{"compound": "Ba₂CrNbO₆", "space_group": "P6₃/mmc, No. 194", "method": "r²SCAN+U", "S_vib(50 K) [J/(mol K)]": 15, "S_vib(100 K) [J/(mol K)]": 57, "S_vib(200 K) [J/(mol K)]": 144, "S_vib(298 K) [J/(mol K)]": 217, "S_vib(600 K) [J/(mol K)]": 370, "S_vib(1000 K) [J/(mol K)]": 493}
{"compound": "V₄AgTe₈(001) surface", "space_group": "F-43m, No. 216", "system": "5.4 Å film", "method": "PBEsol+DMFT", "Sommerfeld parameter γ [mJ/(mol K²)]": 183.3}
{"compound": "ScZrCo₂", "space_group": "Fm-3m, No. 225", "method": "r2SCAN", "hull distance [meV per atom]": 0.0, "crystal binding energy relative to isolated atoms [eV/atom]": 5.14, "DOS at the Fermi level [per eV per atom]": 0.41, "band-structure Sommerfeld coefficient γ_band [mJ/(mol K²)]": 3.84, "ρ [g/cm³]": 6.60}
{"compound": "SrNi2Si", "space_group": "R-3m", "method": "r2SCAN", "hull distance [meV per atom]": 12, "crystal binding energy relative to isolated atoms [eV/atom]": 4.44, "DOS at the Fermi level [per eV per atom]": 0.55, "band-structure Sommerfeld coefficient γ_band [mJ/(mol K²)]": 5.20, "ρ [g/cm³]": 5.29}
{"compound": "Ba6Pd2Zn", "space_group": "P-31m", "method": "r2SCAN", "hull distance [meV per atom]": 43, "crystal binding energy relative to isolated atoms [eV/atom]": 2.75, "DOS at the Fermi level [per eV per atom]": 0.49, "band-structure Sommerfeld coefficient γ_band [mJ/(mol K²)]": 10.44, "ρ [g/cm³]": 4.27}
{"compound": "Cs₂NaVF₆", "space_group": "C2/m, No. 12", "method": "r²SCAN+U", "constant-volume heat capacity at 50 K [J/(mol K)]": 70, "constant-volume heat capacity at 100 K [J/(mol K)]": 135, "constant-volume heat capacity at 200 K [J/(mol K)]": 198, "constant-volume heat capacity at 298 K [J/(mol K)]": 222, "constant-volume heat capacity at 600 K [J/(mol K)]": 242, "constant-volume heat capacity at 1000 K [J/(mol K)]": 247}
{"compound": "CuFeV₂O₇", "space_group": "C2, No. 5", "method": "r²SCAN+U", "S_vib(50 K) [J/(mol K)]": 21, "S_vib(100 K) [J/(mol K)]": 68, "S_vib(200 K) [J/(mol K)]": 160, "S_vib(298 K) [J/(mol K)]": 235, "S_vib(600 K) [J/(mol K)]": 397, "S_vib(1000 K) [J/(mol K)]": 530}
{"compound": "La4RhSn2", "space_group": "P21/m", "method": "r2SCAN", "hull distance [meV per atom]": 83, "crystal binding energy relative to isolated atoms [eV/atom]": 4.74, "DOS at the Fermi level [per eV per atom]": 0.43, "band-structure Sommerfeld coefficient γ_band [mJ/(mol K²)]": 7.14, "ρ [g/cm³]": 6.58, "spin-orbit-corrected formation energy per atom [eV/atom]": -0.789}
{"compound": "YMgAg2", "space_group": "P63/mmc", "method": "r2SCAN", "hull distance [meV per atom]": 8, "crystal binding energy relative to isolated atoms [eV/atom]": 3.18, "DOS at the Fermi level [per eV per atom]": 0.77, "band-structure Sommerfeld coefficient γ_band [mJ/(mol K²)]": 7.28, "ρ [g/cm³]": 6.28}
{"compound": "hexagonal WSi2", "space_group": "P6222", "method": "r2SCAN", "constant-volume heat capacity at 50 K [J/(mol K)]": 7.5, "constant-volume heat capacity at 100 K [J/(mol K)]": 27.3, "constant-volume heat capacity at 200 K [J/(mol K)]": 53.4, "constant-volume heat capacity at 298 K [J/(mol K)]": 63.6, "constant-volume heat capacity at 600 K [J/(mol K)]": 71.7, "constant-volume heat capacity at 1000 K [J/(mol K)]": 73.8, "measured": "WSi2 (I4/mmm): heat capacity = 15.35 cal/(mol K) (293 K)"}
{"compound": "BaPdAuGa₂", "space_group": "P4/nmm, No. 129", "method": "r2SCAN", "hull distance [meV per atom]": 23, "crystal binding energy relative to isolated atoms [eV/atom]": 3.73, "DOS at the Fermi level [per eV per atom]": 0.42, "band-structure Sommerfeld coefficient γ_band [mJ/(mol K²)]": 4.95, "ρ [g/cm³]": 8.74, "spin-orbit-corrected formation energy per atom [eV/atom]": -0.691}
{"compound": "LaY2ScSe4", "space_group": "P2/m", "method": "r2SCAN", "hull distance [meV per atom]": 52, "crystal binding energy relative to isolated atoms [eV/atom]": 5.27, "DOS at the Fermi level [per eV per atom]": 0.59, "band-structure Sommerfeld coefficient γ_band [mJ/(mol K²)]": 11.12, "ρ [g/cm³]": 5.79}
{"compound": "Tl₂CrPaSe₄", "space_group": "P2/m, No. 10", "method": "r²SCAN+rVV10", "hull distance [meV per atom]": 43, "crystal binding energy relative to isolated atoms [eV/atom]": 4.21, "DOS at the Fermi level [per eV per atom]": 0.29, "band-structure Sommerfeld coefficient γ_band [mJ/(mol K²)]": 5.52, "ρ [g/cm³]": 7.82, "spin-orbit-corrected formation energy per atom [eV/atom]": -0.918}
{"compound": "ZrWCoSi₂", "space_group": "I-4m2, No. 119", "method": "PBEsol+DMFT", "Sommerfeld parameter γ [mJ/(mol K²)]": 21.600}
{"compound": "BaSrZnAl", "space_group": "R3m, No. 160", "method": "r²SCAN+rVV10", "hull distance [meV per atom]": 29, "crystal binding energy relative to isolated atoms [eV/atom]": 2.60, "DOS at the Fermi level [per eV per atom]": 0.62, "band-structure Sommerfeld coefficient γ_band [mJ/(mol K²)]": 5.88, "ρ [g/cm³]": 3.52}
{"compound": "Sr6CuZn5", "space_group": "Cmmm", "method": "r2SCAN", "hull distance [meV per atom]": 68, "crystal binding energy relative to isolated atoms [eV/atom]": 1.95, "DOS at the Fermi level [per eV per atom]": 0.65, "band-structure Sommerfeld coefficient γ_band [mJ/(mol K²)]": 18.4, "ρ [g/cm³]": 4.40}